Calculated properties

Dy2Pt2Pb [P4/mbm] / r2SCAN meta-GGA (remark: 4f moments left out) / net magnetization 0.0 μB per atom